Calculated properties

KCoO2 (P4/nmm), temperature: 300 | Boltzmann equation in the hybrid HSE06 | phonon ⟨Γ/ω⟩ at 300 K (HSE06, BTE): 2.00 % | ratio of coherences' conductivity κ_C to total lattice thermal conductivity at 300 K (Boltzmann equation, HSE06): 3.00 %